We ran DFT-r2SCAN on SrHfP₂O₈ (space group C2/c) and found that its hole Frohlich coupling is 10.1 and its mean longitudinal polar phonon is 60 meV.

When Y₃Au₄Zn₂ intermetallic (space group Amm2) is calculated with DFT-r2SCAN, the mean Bader charge (Y) is 1.78 e, the mean Bader charge (Au) is -1.36 e and the mean Bader charge (Zn) is 0.04 e.